[r2SCAN+rVV10] InGaS2 (C2/c): elastic tensor component C44 = 15.8 GPa, elastic tensor component C55 = 25.4 GPa, elastic tensor component C66 = 5.7 GPa, elastic tensor component C15 = -6.8 GPa, elastic tensor component C25 = -5.2 GPa, elastic tensor component C35 = -14.2 GPa
[r2SCAN+rVV10] tetragonal ordered Cd0.25Zn0.75Se (P-4m2): elastic tensor component C11 = 104 GPa, elastic tensor component C12 = 32.8 GPa, elastic tensor component C13 = 54.3 GPa, elastic tensor component C33 = 86.7 GPa, elastic tensor component C44 = 32.6 GPa, elastic tensor component C66 = 14.8 GPa